[hybrid DFT (HSE06)] ZnInGaS4 in I-4: formation energy from the elements = -0.79 eV/atom
[DFT (r2SCAN)] Hf5K4O12 in P-3m1, No. 164, neutral O-site vacancy, O-rich limit: formation energy = 6.70 eV
[r2SCAN+rVV10] AsF3I in Pc, No. 7: N_4s(EF) of As in states/(eV·As atom) = 0.00, N_4p(EF) of As in states/(eV·As atom) = 0.001, N_5p(EF) of I in states/(eV·I atom) = 0.45, N_2p(EF) of F in states/(eV·F atom) = 0.00
[DFT (r2SCAN)] AsP2S3Th6 in C2/m, No. 12: electronic density of states at the Fermi level N(EF) = 0.55 per eV per atom